Simulation summary

At the DFT-HSE06 level, Au2CdF8 [P4/mcc] shows a theoretical band gap of 3.95 eV.
According to DFT-HSE06, C34H44 [P-1] has a theoretical band gap of 2.08 eV.
At the DFT-r2SCAN level, In7P6Sb [R3m] (+4.5% shear strain between [1-100] and [11-20]) shows a theoretical band gap of 0.00 eV.
According to DFT-HSE06, Pb3MnBr8 [C222] has a theoretical band gap of 2.86 eV.
According to DFT-HSE06, zinc-blende BeO has a theoretical band gap of 8.68 eV. Measurements on BeO (P63mc) find a band gap of 10.6 eV.
At the DFT-HSE06 level, Chevrel-phase Mo6YbS8 shows a theoretical band gap of 0.08 eV.
At the DFT-PBEsol level, Be2HgZnSe4 [Cm] (+1.8% shear strain between [100] and [010]) shows a theoretical band gap of 1.06 eV.
According to HISS, MnBGe [P21/m] (in the MnBSi lattice) (remark: doubtful) has a theoretical band gap of 0.72 eV.
According to HSEsol, IrV5 [Cmmm] has a theoretical band gap of 0.00 eV.
According to WC, a sheet of AlSe has a theoretical band gap of 1.99 eV.
At the DFT-HSE06 level, RuSe2 [Pa-3] shows a theoretical band gap of 1.26 eV. Experiment gives it an optical gap of 1.0 eV (300 K, direct).